Simulation summary

## cubic AgCoCr4Se8 (F-43m, cubic)
r²SCAN results
average net Bader charge per Ag atom: 0.35 e
average net Bader charge per Co atom: 0.83 e
average net Bader charge per Cr atom: 1.25 e
average net Bader charge per Se atom: -0.77 e

## monoclinic PdSiSe3 (C2/m, monoclinic), holes in the valence band
r²SCAN+SOC results
remark: The undoped crystal's own electrons and holes change the coefficient by 10 μV/K or more up to 10¹⁸ per cm³ at 900 K, and the second set's often at heavier doping and lower temperature too. Those values hang on the gap, and on giving electrons and holes the same relaxation time. r2SCAN usually makes a gap too narrow
highest power factor normalised by the relaxation time at 600 K: 28 ×10¹⁰ W/(m K² s)
highest power factor normalised by the relaxation time at 900 K: 35 ×10¹⁰ W/(m K² s)

## tetragonal LaScMnGe2 (I-4m2, tetragonal)
r²SCAN results
electron occupation of the 3d subshell per manganese atom: 5.5
band center ε_3d − E_F of occupied Mn states: -3.28 eV
electron occupation of the 4s subshell per germanium atom: 1.4
band center ε_4s − E_F of occupied Ge states: -8.66 eV
electron occupation of the 4p subshell per germanium atom: 3.2
band center ε_4p − E_F of occupied Ge states: -2.45 eV

## Cu2Ga4S6IBr (P1), at 3 GPa
r²SCAN results
remark: doubtful
directionally averaged hole effective mass (harmonic mean): 1.120 mₑ

## monoclinic stannous monofluorophosphate (P21/c, monoclinic), vacancy on the fluorine sublattice (V_F), growth conditions most conducive to defect formation
r²SCAN+rVV10 with HSE06 band edges results
formation energy with the Fermi level at midgap: 0.99 eV

## tetragonal ordered Cs1.5K0.25Na0.25S (I-42m, tetragonal)
r²SCAN results
atomic volume: 41.8 Å^3/atom

## rhombohedral NaNiCl3 (R-3, rhombohedral)
MACE-MPA-0 (machine-learned potential) results
Hill shear modulus: 14.66 GPa
modulus of elasticity (Hill average): 38.06 GPa
elastic modulus C11: 58.16 GPa
elastic modulus C12: 25.62 GPa
elastic modulus C13: 16.71 GPa
elastic modulus C33: 50.39 GPa

## monoclinic Sr2Ca2N3 (C2/m, monoclinic)
r²SCAN results
net spin moment: 0.00 Bohr magnetons per atom

## orthorhombic ordered Mg0.4Zn0.6O (Imm2, orthorhombic), -4.5% (001) biaxial strain, out-of-plane dimension fixed
r²SCAN results
E(ε) − E(0): 49.74 meV atom⁻¹
average in-plane stress (tensile positive): -16.25 GPa

## orthorhombic LaOS (Cmce, orthorhombic)
r²SCAN results
lanthanum electric field gradient (V_zz): 7.07 ×10²¹ V/m²
EFG asymmetry parameter η at the La site: 0.46
magnitude of e²qQ/h at the La site: 35.2 MHz
highest La NQR frequency: 7.38 MHz
oxygen electric field gradient (V_zz): 0.85 ×10²¹ V/m²
EFG asymmetry parameter η at the O site: 0.47

## Chevrel phase CaMo6Se8, iodine replacing selenium (I_Se) (next to 1 Ca and 3 Mo), substitution level 1/16
HSE06 results
remark: doubtful: it includes the strain energy of another functional's geometry
ΔE_sub: 0.74 eV

## triclinic C13H12N2O2 (P-1, triclinic), at 1 GPa
HSE06+D3(BJ) results
remark: doubtful: the cell isn't fully relaxed
calculated energy band gap: 3.53 eV